Simulation summary

* Ni12RhGe3 (P4/mmm): r2SCAN average QTAIM atomic volume of Ni 10.6 Å3, average QTAIM atomic volume of Rh 14.2 Å3, average QTAIM atomic volume of Ge 12.5 Å3
* C40 tantalum disilicide: r2SCAN average QTAIM atomic volume of Ta 13.8 Å3, average QTAIM atomic volume of Si 14.7 Å3
* Tl3BiPo (No. 11): r2SCAN+rVV10 average QTAIM atomic volume of Tl 31.6 Å3, average QTAIM atomic volume of Bi 36.0 Å3, average QTAIM atomic volume of Po 41.7 Å3
* Li5BrO6 (No. 12): r2SCAN average QTAIM atomic volume of Li 2.9 Å3, average QTAIM atomic volume of Br 7.0 Å3, average QTAIM atomic volume of O 13.3 Å3
* Bi6NbO12 (R-3): r2SCAN average QTAIM atomic volume of Bi 18.4 Å3, average QTAIM atomic volume of Nb 9.1 Å3, average QTAIM atomic volume of O 14.3 Å3
* intermetallic La5MgAl3 (No. 193): r2SCAN average QTAIM atomic volume of Mg 19.9 Å3, average QTAIM atomic volume of La 27.7 Å3, average QTAIM atomic volume of Al 36.1 Å3
* PbNb5Se8 (C2/m): r2SCAN average QTAIM atomic volume of Pb 26.4 Å3, average QTAIM atomic volume of Nb 14.5 Å3, average QTAIM atomic volume of Se 24.7 Å3
* Rb2AmTa2O7 (rubidium americium tantalum oxide) (No. 139): r2SCAN average QTAIM atomic volume of Rb 24.3 Å3, average QTAIM atomic volume of Am 18.7 Å3, average QTAIM atomic volume of Ta 9.1 Å3, average QTAIM atomic volume of O 13.6 Å3
* intermetallic Hf3ZrAl8 (No. 156): r2SCAN average QTAIM atomic volume of Hf 17.7 Å3, average QTAIM atomic volume of Zr 16.9 Å3, average QTAIM atomic volume of Al 17.1 Å3
* intermetallic Ca6In3Al (No. 11): r2SCAN average QTAIM atomic volume of Ca 17.0 Å3, average QTAIM atomic volume of In 47.9 Å3, average QTAIM atomic volume of Al 50.3 Å3
* BaLaCoO4 (barium lanthanum cobalt oxide) (No. 19): r2SCAN+U average QTAIM atomic volume of Ba 23.3 Å3, average QTAIM atomic volume of La 17.6 Å3, average QTAIM atomic volume of Co 9.3 Å3, average QTAIM atomic volume of O 14.0 Å3
* Hg4BeSe5 (mercury beryllium selenide) (No. 82): r2SCAN+rVV10 average QTAIM atomic volume of Hg 26.3 Å3, average QTAIM atomic volume of Be 2.4 Å3, average QTAIM atomic volume of Se 30.4 Å3
* NdIr3 (R-3m): r2SCAN average QTAIM atomic volume of Nd 17.5 Å3, average QTAIM atomic volume of Ir 18.4 Å3
* Na3Sc2PuTe6 (sodium scandium plutonium telluride) (No. 12): r2SCAN+rVV10 average QTAIM atomic volume of Na 10.0 Å3, average QTAIM atomic volume of Sc 12.1 Å3, average QTAIM atomic volume of Pu 22.8 Å3, average QTAIM atomic volume of Te 46.7 Å3
* intermetallic Ti3Pt4Zn2 (No. 12): r2SCAN average QTAIM atomic volume of Ti 9.5 Å3, average QTAIM atomic volume of Pt 21.4 Å3, average QTAIM atomic volume of Zn 13.3 Å3
* Mg3Sc4Se8 (magnesium scandium selenide) (No. 12): r2SCAN average QTAIM atomic volume of Mg 6.0 Å3, average QTAIM atomic volume of Sc 11.2 Å3, average QTAIM atomic volume of Se 32.7 Å3